Computed values

PBE+D3(BJ) gives a sheet of TiSnSe4 [P2/m] (1 layer) a cleavage energy of 0.42 J m-2.
PBE+D3(BJ) gives an atomically thin sheet of BiSbTe3 [C2/m] (2-layer stack) a cleavage energy of 0.48 J m-2.
SevenNet-0+D3(BJ) (machine-learned potential) predicts that a sheet of Ga2SeS [R3m] (3 layers) has a cleavage energy of 0.31 J m-2.
PBE+D3(BJ) gives a sheet of WSTe [R3m] (4 layers) a cleavage energy of 0.88 J m-2.
PBEsol+D3 predicts that an atomically thin sheet of Ga4SeS3 [Cm] (2-layer stack) has a cleavage energy of 0.39 J m-2.
MACE-MPA-0+D3(BJ) (machine-learned potential) gives an atomically thin sheet of MoWS4 [C2/m] (1-layer) a cleavage energy of 0.52 J m-2.
DFT (LDA) gives an atomically thin sheet of β-indium monoselenide [P63/mmc] (2-layer stack) a cleavage energy of 0.16 J m-2.
rev-vdW-DF2 predicts that an atomically thin sheet of SnGeSe2 [Pmc21] (4-layer stack) (remark: doubtful) has a cleavage energy of 0.53 J m-2.
MACE-MPA-0+D3(BJ) (machine-learned potential) predicts that an atomically thin sheet of W2MoS5Se [Cm] (1-layer) has a cleavage energy of 0.54 J m-2.
PET-OMat-S+D3(BJ) (machine-learned potential) predicts that an atomically thin sheet of Ga2TeSe [P-3m1] (2-layer stack) has a cleavage energy of 0.27 J m-2.
PBE+D3(BJ) predicts that an atomically thin sheet of tetradymite-type Bi2Se2Te (3-layer stack) has a cleavage energy of 0.43 J m-2.
PBE+D3(BJ) gives an atomically thin sheet of AgInI4 [P2/m] (2-layer stack) a cleavage energy of 0.25 J m-2.
DFT (LDA) predicts that a sheet of CuSnO2 [P4mm] (1 layer) has a cleavage energy of 0.26 J m-2.
PBE+D3(BJ) gives an atomically thin sheet of indium monosulfide [P63/mmc] (4-layer stack) a cleavage energy of 0.30 J m-2.
PBE+D3(BJ) predicts that an atomically thin sheet of LiBiCl4 [C2/m] (1-layer) has a cleavage energy of 0.18 J m-2.
rev-vdW-DF2 predicts that an atomically thin sheet of ZrSeS2 [Pm] (1-layer) has a cleavage energy of 0.30 J m-2.
PBE+D3(BJ) predicts that an atomically thin sheet of antimony tritelluride [Pnma] (2-layer stack) has a cleavage energy of 0.55 J m-2.
PBE+D3(BJ) predicts that an atomically thin sheet of nickel thiophosphate [C2/m] (2-layer stack) (remark: not the ground state) has a cleavage energy of 0.39 J m-2.
PBE+D3(BJ) gives an atomically thin sheet of HfSnS2Se2 [P2/m] (2-layer stack) a cleavage energy of 0.37 J m-2.
r2SCAN+rVV10 predicts that an atomically thin sheet of SnSb2Te4 [R-3m] (2-layer stack) has a cleavage energy of 0.34 J m-2.
rev-vdW-DF2 gives a sheet of CrPS4 [C2/m] (1 layer) a cleavage energy of 0.30 J m-2.
rev-vdW-DF2 gives an atomically thin sheet of lead(II) selenide [Cmcm] (2-layer stack) a cleavage energy of 0.45 J m-2.
r2SCAN+D3(BJ) gives an atomically thin sheet of 3R-tantalum(IV) sulfide (4-layer stack) a cleavage energy of 0.47 J m-2.
PBE+D3(BJ) predicts that an atomically thin sheet of WMoTe4 [Pm] (2-layer stack) has a cleavage energy of 0.60 J m-2.